First-principles data

crystal; symmetry; theory; result
trigonal tantalum niobium silicide TaNbSi; P3m1; PBE; volume of the unit cell (3 atoms) 53.18 Å³
rhombohedral lanthanum niobium nitride LaNbN2; R-3m; r2SCAN; "volume of the unit cell (hexagonal axes) 162.4 Å³; number of atoms in the cell 12; volume per atom 13.53 Å³"
YSc2Te4; C2/m; PBEsol; "volume of the unit cell 412.3 Å³; number of atoms in the cell 14"
rhombohedral AuAg4 intermetallic; R-3m; PBEsol; "volume of the unit cell (hexagonal axes, 15 atoms) 250.2 Å³; volume per atom 16.68 Å³"
Nd8BiCr7O24; P-1; r2SCAN+U; "volume of the unit cell 486.8 Å³; number of atoms in the cell 40"
tetragonal NbW3 intermetallic; P42/mmc; vdW-DF3-opt2; volume of the unit cell (8 atoms) 132.1 Å³
hexagonal Hf3Zr3CoBi2 intermetallic; P-62m; r2SCAN; "volume of the unit cell 194.3 Å³; number of atoms in the cell 9"
cubic lead aluminum tantalum oxide Pb2AlTaO6; Fm-3m; AM05; "volume of the unit cell 477.3 Å³; number of atoms in the cell 40"
AuCu3-type YIn3; -; r2SCAN+rVV10; volume of the unit cell (Z = 1) 96.56 Å³
FeMnB2; Amm2; SevenNet-0 (machine-learned potential); "volume of the unit cell 65.21 Å³; number of formula units Z 2"
rhombohedral lead mercury selenide Pb3HgSe4; R-3m; PET-MAD-S 1.6 (machine-learned potential); "volume of the unit cell (hexagonal axes) 673.9 Å³; number of atoms in the cell 24"
orthorhombic potassium thallium chloride K2TlCl3; Immm; MACE-MPA-0 (machine-learned potential); "volume of the unit cell 405.5 Å³; number of formula units Z 2; volume per atom 33.79 Å³"
hexagonal MnOs6Ga intermetallic; P-6m2; r2SCAN+rVV10; "volume of the unit cell 108.2 Å³; number of atoms in the cell 8"
Al5P2As2Sb; R3m; GFN1-xTB (tight binding); "volume of the unit cell (hexagonal axes) 662.9 Å³; number of formula units Z 3"
orthorhombic ordered Sn0.25Si0.75O2; Fmm2; rigid-ion Morse (force field); "volume of the unit cell 976.8 Å³; number of atoms in the cell 48; volume per atom 20.35 Å³"
cubic magnesium osmium hydride Mg2OsH6; Fm-3m; r2SCAN; "volume of the unit cell 293.4 Å³; number of formula units Z 4; volume per atom 8.150 Å³"
cubic manganese aluminum (MnAl); Pm-3m; PBEsol; volume of the unit cell (2 atoms) 24.76 Å³
rhombohedral BaSb2O4; R-3m; rVV10; volume of the unit cell (hexagonal axes, 21 atoms) 419.3 Å³
L12 LuAl3; -; PW91; volume of the unit cell (Z = 1) 73.41 Å³
Mo2Be3B2; C2/m; r2SCAN; volume of the unit cell (Z = 2) 130.6 Å³
monoclinic ordered Si0.5Ge0.5S; Cm; HSE06+D3(BJ); "volume of the unit cell 177.2 Å³; number of atoms in the cell 8"
trigonal Ga4TeSeS2; P3m1; PET-OMat-S+D3(BJ) (machine-learned potential); "volume of the unit cell 385.9 Å³; number of formula units Z 2"
tetragonal Zr2TiAu intermetallic; P4/mmm; WC; volume of the unit cell (4 atoms) 77.35 Å³
SmSnBi; Cmcm; r2SCAN+rVV10; volume of the unit cell (Z = 4) 343.8 Å³